{"compound": "F1 Te1 Y1", "space_group": "Cmcm, no. 63", "method": "HSE06", "conventional cell volume [Å³]": 299.1, "number of formula units Z": 4}
{"compound": "Bi2 Nb3 Te5", "space_group": "I-43m, no. 217", "method": "r²SCAN+rVV10", "cell volume [Å³]": 987.6, "number of atoms in the cell": 40, "volume per atom [Å³]": 24.69}
{"compound": "As3 Lu4 Se1", "space_group": "Cmmm, no. 65", "method": "PBEsol", "unit-cell volume [Å³]": 351.2, "number of formula units Z": 2}
{"compound": "Al5 As2 P3", "space_group": "R3m, no. 160", "method": "PBE", "unit cell volume (hexagonal axes) [Å³]": 666.2, "number of formula units Z": 3}
{"compound": "Pb7S2Se2Te3", "space_group": "C2/m", "method": "PET-OMat-S (machine-learned potential)", "unit cell volume [Å³]": 879.6, "number of atoms in the cell": 28, "volume per atom [Å³]": 31.41}
{"compound": "Mg1 Zn1 Zr2", "space_group": "P4mm, no. 99", "method": "PBEsol", "unit cell volume (4 atoms) [Å³]": 79.38}
{"compound": "Ca2CuIrO6", "space_group": "C2/m", "method": "r²SCAN", "volume of the conventional unit cell [Å³]": 237.0, "number of atoms in the cell": 20}
{"compound": "TiSnO4", "space_group": "Pnc2", "method": "rigid-ion Morse (force field)", "volume of the unit cell (12 atoms) [Å³]": 133.6}
{"compound": "Bi2 In3 O8", "space_group": "Pm, no. 6", "method": "r²SCAN", "volume of the unit cell (26 atoms) [Å³]": 381.7, "volume per atom [Å³]": 14.68}
{"compound": "Ag1 Br6 Gd1 Na2", "space_group": "C2, no. 5", "method": "r²SCAN+rVV10", "unit cell volume [Å³]": 591.6, "number of formula units Z": 2}
{"compound": "Sn3Si7", "space_group": "I-4m2", "method": "HISS", "conventional cell volume (20 atoms) [Å³]": 473.1, "volume per atom [Å³]": 23.66}
{"compound": "rocksalt ThC", "space_group": "Fm-3m, no. 225", "method": "PBEsol", "unit-cell volume (Z = 4) [Å³]": 148.4, "volume per atom [Å³]": 18.55}
{"compound": "SnSiO4", "space_group": "I-4", "method": "SevenNet-0 (machine-learned potential)", "unit cell volume (12 atoms) [Å³]": 228.1}
{"compound": "P1 Rh1 Sb1", "space_group": "P21/c, no. 14", "method": "r²SCAN", "unit cell volume (12 atoms) [Å³]": 221.9, "volume per atom [Å³]": 18.49}
{"compound": "Au4 Pt1", "space_group": "Im-3m, no. 229", "method": "r²SCAN", "unit-cell volume [Å³]": 216.8, "number of formula units Z": 2}
{"compound": "Ge1 Hf1 O8 Si1 Sn1", "space_group": "Pm, no. 6", "method": "MACE-MPA-0+D3(BJ) (machine-learned potential)", "cell volume V (12 atoms) [Å³]": 126.3}
{"compound": "B4 C2 Lu2 O12", "space_group": "C2, no. 5", "method": "r²SCAN", "conventional cell volume (40 atoms) [Å³]": 466.4}
{"compound": "Li1 Mg1 Pd1 Sn1", "space_group": "P4/nmm, no. 129", "method": "PBEsol", "unit cell volume [Å³]": 135.9, "number of formula units Z": 2}
{"compound": "Cd1 Hg1 S1 Se1", "space_group": "R3m, no. 160", "method": "r²SCAN+D4", "cell volume (hexagonal axes, 12 atoms) [Å³]": 326.2}
{"compound": "Ga2 Mn1 Pd3", "space_group": "P4/mmm, no. 123", "method": "PBEsol", "unit cell volume (6 atoms) [Å³]": 85.88}
{"compound": "Ge7 Si1", "space_group": "P-43m, no. 215", "method": "r²SCAN", "unit cell volume [Å³]": 180.1, "number of formula units Z": 1}
{"compound": "Cd1 O4 Se1", "space_group": "Cmcm, no. 63", "method": "CHGNet 0.3.0 (machine-learned potential)", "unit cell volume [Å³]": 363.9, "number of atoms in the cell": 24}
{"compound": "alpha-MoSi2", "method": "rev-vdW-DF2", "unit cell volume (Z = 2) [Å³]": 81.24}
{"compound": "LaMg5Ga2", "space_group": "Immm", "method": "PET-OMAD-S (machine-learned potential)", "unit-cell volume (16 atoms) [Å³]": 362.6}